r²SCAN run on Sc2Te3 (C2/c), at 2 GPa finished: longest distance from Te to its first shell of neighbours = 2.908 Å, change in volume = -4.332 %
r²SCAN+D3(BJ) run on C8H6N2O2Te4 (P-1), +1.5% biaxial strain in the (010) plane finished: longest distance from Te to its first shell of neighbours = 2.089 Å, strain normal to the (010) plane = -0.997 %